CaAg2SnS4 (I-42m), electrons / HSE06+SOC / S (600 K, doping 1e+18 cm⁻³): -422 μV K⁻¹ / S (600 K, doping 1e+19 cm⁻³): -230 μV K⁻¹ / S (600 K, doping 1e+20 cm⁻³): -82 μV K⁻¹